## hexagonal Ti5Ge3C in P6_3/mcm
r2SCAN results
ρ: 6.01 g/cm3
energy above the convex hull of competing phases: -7 meV atom⁻¹
cohesion energy: 5.58 eV per atom
DOS(EF): 0.63 per eV per atom

## rhombohedral Ni17Co3V3P6 in R3m
r2SCAN results
ρ: 7.75 g/cm3
energy above the convex hull of competing phases: 69 meV atom⁻¹
cohesion energy: 4.78 eV per atom
DOS(EF): 0.46 per eV per atom

## Ba3Ir2O9 in R-3m
r2SCAN+rVV10 results
ρ: 8.11 g/cm3
energy above the convex hull of competing phases: -28 meV atom⁻¹
cohesion energy: 5.36 eV per atom

## hexagonal Bi2Pd3K in P6/mmm
r2SCAN results
ρ: 8.94 g/cm3
cohesion energy: 3.21 eV per atom
DOS(EF): 0.531 per eV per atom